First-principles data

Compound; Symmetry; Case; Method; Remark; Result
TiRuTeO7; P21/c; -; r2SCAN+rVV10; -; theoretical direct band gap 0.84 eV
MnScInSe3; Cmcm; -; r2SCAN+rVV10; -; "manganese 3d occupation number per atom 5.4; band center ε_3d − E_VBM of occupied Mn states -3.08 eV; scandium 3d occupation number per atom 1.7; indium 5s occupation number per atom 1.9; band center ε_5s − E_VBM of occupied In states -3.32 eV; indium 5p occupation number per atom 1.0"
beta-CrPO4; Cmcm; -; HSE06 hybrid DFT; -; ΔEf -2.35 eV/atom
GaTaO4; Pnc2; -; r2SCAN meta-GGA; signs depend on the cell's orientation; "nonlinear optical coefficient d33 -2.32 pm/V; nonlinear optical coefficient d31 -0.34 pm/V; nonlinear optical coefficient d32 -0.07 pm/V"
h-BN; P63/mmc; carbon interstitial (C_i); HSE06 hybrid DFT; -; "transition level ε(−1/0) measured from the VBM 2.30 eV; transition level ε(−1/0) measured down from the CBM 3.22 eV; transition level ε(−2/−1) measured from the VBM 3.95 eV; transition level ε(−2/−1) measured down from the CBM 1.57 eV"
Ba4Bi2O9; P-1; -; r2SCAN meta-GGA; -; "valence-band hole effective mass at an angle of 14° to the reciprocal axis a* 7.6 m_e; mh* at 20° from [011] 14 m_e; hole effective mass mh* at 14° from [010] 16 m_e"
Y3Mg3CuZnAl; P-6; -; r2SCAN meta-GGA; -; "yttrium 4d occupation number per atom 2.4; band center ε_4d − EF of occupied Y states -1.38 eV; copper 3d occupation number per atom 9.8; band center ε_3d − EF of occupied Cu states -3.03 eV; zinc 3d occupation number per atom 9.9; band center ε_3d − EF of occupied Zn states -7.09 eV"
Im-3m Ta(110) on F-43m YPtSb(110); -; -; r2SCAN+rVV10 with HSE06 band edges; this method failed a lab check: a barrier's change between two metals on one substrate; "n-SBH 0.555 eV; p-SBH 0.0875 eV"
MgGeP; P-3m1; -; r2SCAN meta-GGA; -; V/N 22.5 A^3/atom
LuCrPoO6; P-31c; -; r2SCAN shifted to the HSE06 gap; -; "refractive index extrapolated to infinite wavelength 2.53; electronic dielectric constant 6.40; refractive index n (λ = 589 nm) 3.56; static electronic birefringence 0.621; birefringence (λ = 589 nm) 1.835; direct optical absorption onset E_onset at 1 μm⁻¹ 1.97 eV"
NiAl(110)/ZrO2(−111) (baddeleyite structure) interface; -; -; r2SCAN+rVV10; this method failed a lab check: a work of adhesion's change between two substrates; "work of separation 1.02 J/m2; effective work of adhesion min(W_sep, 2γ_metal) 1.02 J/m2; contact angle (CA) 119 deg"
Ta2RhPd; I4/mmm; -; r2SCAN meta-GGA; -; "mean net atomic charge of Ta from Bader analysis 1.00 e; mean net atomic charge of Rh from Bader analysis -1.03 e; mean net atomic charge of Pd from Bader analysis -0.98 e"
MgAl10O16; R3m; -; r2SCAN meta-GGA; -; specific heat (300 K) 0.794 kJ/(kg K)
monoclinic UMo5O16; -; -; HSE06 hybrid DFT; -; theoretical direct band gap 1.69 eV
Ta2NbW; Fm-3m; -; r2SCAN meta-GGA; -; compression modulus 222 GPa
Sr11CaCo6Si12O42; P1; -; r2SCAN+U; -; ΔEf -3.02 eV/atom